First-principles data

At the r2SCAN+rVV10 level, Br2GePr2 (space group P-3m1, no. 164) (remark: 4f levels left out) shows a computed band gap of 0.26 eV. At the LDA level, SnSi7 (space group I-42m) (at 4 GPa) shows a computed band gap of 0.28 eV. At the r2SCAN+rVV10 level, Al5BiP4 (space group Pmm2, no. 25) shows a computed band gap of 0.00 eV. According to DD-r2SCANH, wurtzite SZn (space group P63mc, no. 186) (shear strain of +6.75% between the [0001] and [11-20] directions) has a computed band gap of 3.76 eV. In the lab, unstrained SZn (2H, P63mc) shows a band gap of 3.91 eV (2 K, gap at Gamma). At the HSE06 level, CuIn (space group P63/mmc, no. 194) (ε_[1-100] = -3%, uniaxial) shows a computed band gap of 0.00 eV. According to HSE06, F9Mn2NiTl3 (space group P-3m1, no. 164) has a computed band gap of 4.55 eV. According to r2SCAN+rVV10, C4H5N3O5 (space group P-1, no. 2) has a computed band gap of 2.77 eV. At the HSE06 level, Ba2ScHO3 (space group I4mm) shows a computed band gap of 5.01 eV.